RaMnO₂ (Cmcm, #63) (double counting: following, kelvin: 600) was studied in PBEsol+DMFT at 600 K, where its share of the density of states projected onto magnetic ions at the poorer edge of that gap equals 0.0 %.

Within PBEsol+DMFT at 600 K, La₂YMn₃P₃O₃ (Pmmn, #59) (double counting: following, kelvin: 600) is found to have a share of the density of states projected onto magnetic ions at the poorer edge of that gap of 36 %.

Within PBEsol+DMFT at 600 K, rhombohedral chromium trichloride (R3̄, #148) (double counting: following, kelvin: 600) is found to have a share of the density of states projected onto magnetic ions at the poorer edge of that gap of 68 %.

Within PBEsol+DMFT at 600 K, LiNiFe4O8 (C2/m) (double counting: following, kelvin: 600) is found to have a share of the density of states projected onto magnetic ions at the poorer edge of that gap of 0.0 %.

Within PBEsol+DMFT at 600 K, double perovskite lanthanum nickel manganite (P2₁/c, #14) (double counting: following, kelvin: 600) is found to have a share of the density of states projected onto magnetic ions at the poorer edge of that gap of 2 %.

Within PBEsol+DMFT at 600 K, MnNbBr6 (P312) (double counting: following, kelvin: 600) is found to have a share of the density of states projected onto magnetic ions at the poorer edge of that gap of 0.0 %.

MnSnI₄ (C2/m, #12) was studied in PBEsol+DMFT at 600 K, where its share of the density of states projected onto magnetic ions at the poorer edge of that gap equals 0.0 %.

Fe3O4 (Imma) (double counting: following, kelvin: 600) was studied in PBEsol+DMFT at 600 K, where its share of the density of states projected onto magnetic ions at the poorer edge of that gap equals 62 %.

4H-SrMnO3 (P63/mmc) was studied in PBEsol+DMFT at 600 K, where its share of the density of states projected onto magnetic ions at the poorer edge of that gap equals 61 %.

VCl₄ (vanadium tetrachloride) (P2/m, #10) (double counting: following, kelvin: 600) was studied in PBEsol+DMFT at 600 K, where its share of the density of states projected onto magnetic ions at the poorer edge of that gap equals 75 %.

Within PBEsol+DMFT at 600 K, RbVCl3 (P63/mmc) (double counting: following, kelvin: 600) is found to have a share of the density of states projected onto magnetic ions at the poorer edge of that gap of 87 %.